DFT results

compound & space group & system & method & result \\
\hline
PdAuZn2 & P4/mmm & (100) surface, ending in half a plane of Zn over PdAu & DFT (r2SCAN) & outward relaxation of surface Zn atoms relative to the slab center -0.33 Å \\
K$_{3}$ZnH$_{5}$ & #140 & (110) face, terminated by a half-occupied layer of K$_{2}$H$_{2}$ over K & DFT (r2SCAN) & outward relaxation of surface K atoms relative to the slab center -0.33 Å; outward relaxation of surface H atoms relative to the slab center 0.08 Å \\